| Formula | Space group | Method | Magnetic moment [μB/formula unit] |
|---|---|---|---|
| hexagonal FeSb2Y6 | P-62m | HSE12 | 0.82 |